Crystal  Symmetry  Method  Result
Rb3Tl3SrBr8  R-3m  r2SCAN+rVV10  unit-cell volume (hexagonal axes) 1811 Å³; number of formula units Z 3
Fe2Co5  C2/m  MACE-MPA-0 (machine-learned potential)  unit-cell volume (Z = 2) 158.8 Å³
ordered Ga0.5Al0.5Bi  Ama2  PET-OMAD-S (machine-learned potential)  unit-cell volume (32 atoms) 1021 Å³
AgZnAlO3  C2/m  DFT (r2SCAN)  unit-cell volume 829.4 Å³; number of formula units Z 12
Ba2SmOsO6  Fm-3m  DFT (r2SCAN)  unit-cell volume (40 atoms) 608.4 Å³
TiWCAs  P63mc  DFT-PBEsol  unit-cell volume 103.6 Å³; number of atoms in the cell 8
ordered Ba0.5Sr0.5PtGe3  Amm2  PET-MAD-S 1.6 (machine-learned potential)  unit-cell volume 423.3 Å³; number of atoms in the cell 20
FrLiSnF6  P312  DFT (r2SCAN)  unit-cell volume (Z = 1) 169.3 Å³